We ran r2SCAN+rVV10 on RhNiAl$_2$ in Fm$\bar{3}$m and found that its volume of the conventional unit cell is 201.0 Å³ and its number of atoms in the cell is 16.